Computed values

CoNi3Pt2 (space group C2/m) by r²SCAN -> density 13.83 g cm⁻³, decomposition energy (negative if stable) 93 meV atom⁻¹, energy of cohesion 5.03 eV per atom, density of states at the Fermi level 0.90 per eV per atom
melt-quenched amorphous La0.68Zr0.32O1.66 by r2SCAN+rVV10 (remark: a learned potential made the glass) -> density 5.888 g cm⁻³, E-modulus 89.277 GPa, average coordination number of the cations 6.412, average distance between bonded atoms 2.364 angstrom, formation energy per atom -3.696 eV per atom
Bi4O18Sr2Ti5 (space group P1) by r2SCAN+rVV10 -> density 7.06 g cm⁻³, decomposition energy (negative if stable) 5 meV atom⁻¹, energy of cohesion 5.86 eV per atom
amorphous Co60Y22Fe18 by r²SCAN (remark: a learned potential made the glass) -> density 7.101 g cm⁻³, formation energy per atom 0.011 eV per atom